Calculated properties

Q: What does HSE06 hybrid DFT give for a statistically disordered mixed crystal of HgSe0.119Te0.881 in P3221?
A: The energy of the lowest conduction band at M above the valence-band top is 1.18 eV.

Q: What does HSE06 hybrid DFT give for a statistically disordered mixed crystal of In0.5Ga0.5Se in R3m?
A: The energy gap to the conduction band edge at the zone-boundary point k = (0.5, 0, 0.5) is 1.86 eV.